First-principles data

| Crystal | Space group | Theory | Unit-cell volume (Z = 4) [Å³] |
|---|---|---|---|
| InO | I4/mmm | WC | 144.9 |